Computed values

cubic perovskite BaFeO<sub>3</sub>, external pressure of 6 GPa by r2SCAN (remark: without LO-TO splitting) => highest Γ-point phonon frequency 474 cm-1
Be<sub>2</sub>AuGaSe<sub>4</sub> (space group I-42m, tetragonal) by MACE-MPA-0+D3(BJ) (machine-learned potential) (remark: without LO-TO splitting) => highest Γ-point phonon frequency 468 cm-1
TlI (space group Fm-3m) by PBEsol+SOC (remark: without LO-TO splitting) => highest Γ-point phonon frequency 53 cm-1 [observed: TlI (CsCl type, Pm-3m): zone-centre TO phonon 52 cm⁻¹]
BaIrGa<sub>2</sub> (space group R-3m, rhombohedral) by SevenNet-0 (machine-learned potential) (remark: without LO-TO splitting) => highest Γ-point phonon frequency 167 cm-1
NaVO<sub>3</sub> (space group Cc, monoclinic) by r2SCAN (remark: without LO-TO splitting) => highest Γ-point phonon frequency 938 cm-1
Al<sub>3</sub>Ga<sub>2</sub>Sb<sub>2</sub>As<sub>3</sub> (space group Cm, monoclinic) by r2SCAN (remark: without LO-TO splitting) => highest Γ-point phonon frequency 355 cm-1
Sc<sub>2</sub>GaAlN<sub>4</sub> (space group I-4, tetragonal), uniaxially strained by -1.5% along [110] by r2SCAN (remark: without LO-TO splitting) => highest Γ-point phonon frequency 663 cm-1
Co<sub>4</sub>Ni (space group Immm, orthorhombic) by PET-OMat-S (machine-learned potential) (remark: without LO-TO splitting) => highest Γ-point phonon frequency 243 cm-1
TiTaAl<sub>6</sub> (space group C2/m, monoclinic) by PET-OMAD-S (machine-learned potential) (remark: without LO-TO splitting) => highest Γ-point phonon frequency 341 cm-1
In<sub>2</sub>B<sub>3</sub>As<sub>2</sub>Sb<sub>3</sub> (space group R3m, rhombohedral) by PBEsol (remark: without LO-TO splitting) => highest Γ-point phonon frequency 646 cm-1
Ga<sub>3</sub>AlBP<sub>5</sub> (space group R3m, rhombohedral), uniaxially strained by -2.25% along [11-20] by PBEsol (remark: without LO-TO splitting) => highest Γ-point phonon frequency 704 cm-1
SrRuO3 (space group C2221) by PBEsol+U (remark: has imaginary modes; without LO-TO splitting) => highest Γ-point phonon frequency 707 cm-1